Simulation summary

At the r2SCAN+rVV10 level, Lu$_4$AgHg$_3$ (I4/mmm, no. 139) shows a unit cell volume (16 atoms) of 366.1 Å³.